Computed values

[DFT (r2SCAN)] orthorhombic BaBe2O3 (No. 63): unit cell volume = 326.6 Å³, number of atoms in the cell = 24, volume per atom = 13.61 Å³
[r²SCAN+rVV10] rhombohedral Cu2CdSn3S8 (No. 166): unit cell volume (hexagonal axes, Z = 3) = 900.1 Å³
[DFT (PBEsol)] monoclinic ordered Ta2Nb2Hf0.5Ti0.5C5 (No. 10): unit cell volume (20 atoms) = 220.2 Å³
[DFT-LDA] trigonal Ga3AlN3P (No. 156): unit cell volume (8 atoms) = 103.7 Å³, volume per atom = 12.97 Å³
[hybrid DFT (HSE06)] monoclinic Y2UC3 (No. 12): unit cell volume = 378.7 Å³, number of formula units Z = 4
[DFT (PBE)] tetragonal GaBSb2 (No. 115): unit cell volume (Z = 1) = 96.32 Å³, volume per atom = 24.08 Å³
[DFT (PBE)] tetragonal MoCoAl2 (No. 123): unit cell volume = 53.84 Å³, number of formula units Z = 1
[DFT (PBE)] trigonal Mg2Cd4Se3Te3 (No. 156): unit cell volume = 389.7 Å³, number of atoms in the cell = 12
[DFT (r2SCAN)] monoclinic BaW2O6 (No. 12): unit cell volume = 272.5 Å³, number of formula units Z = 2
[DFT (PBEsol)] Li2SbTe (Amm2): unit cell volume = 192.2 Å³, number of atoms in the cell = 8
[PET-OMat-S (machine-learned potential)] SmLaCrGa6 (F-43m): unit cell volume = 711.1 Å³, number of formula units Z = 4
[DFT (r2SCAN)] tetragonal Pt8Si (No. 139): unit cell volume (Z = 2) = 268.7 Å³
[DFT (PBEsol)] LiNbO3-type ZnSnO3 (No. 161): unit cell volume (hexagonal axes, 30 atoms) = 337.0 Å³
[hybrid DFT (HSE06)] GaAl7N4P4 (R3m): unit cell volume (hexagonal axes) = 721.3 Å³, number of formula units Z = 3
[DFT (r2SCAN)] VO2(R): unit cell volume = 58.58 Å³, number of formula units Z = 2, volume per atom = 9.763 Å³
[DFT (r2SCAN)] tetragonal ordered In0.5Ga0.5P (No. 115): unit cell volume (8 atoms) = 184.1 Å³